Formula & Symmetry & System & Functional & Remark & Result \\
\hline
C-type Y₂O₃ & - & O monovacancy paired with an Y monovacancy & HSE06 & the host may rearrange around v_O–v_Y(+3); the host may rearrange around v_Y(+1) & E_bind for (V_O–V_Y) (q = +3) from V_O (q = +2) + V_Y (q = +1) (> 0 is attractive) 1.16 eV \\
zinc-blende InP & F-43m & S on P's site next to Zn on In's site & HSE06 & - & E_bind for Fermi level at the valence band maximum (> 0 is attractive) 0.45 eV; E_bind for Fermi level in the middle of the gap (> 0 is attractive) 0.45 eV; E_bind for Fermi level at the conduction band minimum (> 0 is attractive) 0.45 eV; E_bind for neutral pair from neutral constituents (> 0 is attractive) 1.80 eV \\
cubic In₂O₃ & - & substitutional Si on the In site paired with substitutional W on the In site & HSE06 & - & E_bind for (Si_In–W_In) (q = +4) from Si_In (q = +1) + W_In (q = +3) (> 0 is attractive) -0.05 eV \\
HfZrO4 & Pc & Ga on Hf's site next to Ga on Hf's site, an ordered alloy & PBE0 & - & E_bind for (Ga_Hf–Ga_Hf) (q = -2) from Ga_Hf (q = -1) + Ga_Hf (q = -1) (> 0 is attractive) 0.00 eV \\
monoclinic ZrO2 & P21/c & Sr on Zr's site next to Y on Zr's site & HSE06 & the host may rearrange around Sr_Zr–Y_Zr(0); the host may rearrange around Sr_Zr(+2); the host may rearrange around Y_Zr(+1) & E_bind for Fermi level at the host's own trapped hole's level (> 0 is attractive) 0.37 eV \\
low quartz (SiO₂) & - & substitutional C on the O site paired with substitutional Mg on the Si site & PBE0 & C_O–Mg_Si(+1) may not be converged & E_bind for (C_O–Mg_Si) (q = +1) from C_O (q = +2) + Mg_Si (q = -1) (> 0 is attractive) 7.67 eV \\
wurtzite GaN & P63mc & Be on Ga's site next to a vacancy of Ga & HSE06 & Be_Ga–v_Ga can rearrange into a lower defect & E_bind for (Be_Ga–V_Ga) (q = -1) from Be_Ga (q = -1) + V_Ga (q = 0) (> 0 is attractive) 0.27 eV; E_bind for (Be_Ga–V_Ga) (q = -2) from Be_Ga (q = -1) + V_Ga (q = -1) (> 0 is attractive) -0.02 eV; E_bind for (Be_Ga–V_Ga) (q = -3) from Be_Ga (q = -1) + V_Ga (q = -2) (> 0 is attractive) -0.35 eV \\
gallium arsenide GaAs & - & substitutional S on the As site paired with substitutional Zn on the Ga site & HSE06 & - & E_bind for (S_As–Zn_Ga) (q = 0) from S_As (q = +1) + Zn_Ga (q = -1) (> 0 is attractive) 0.58 eV \\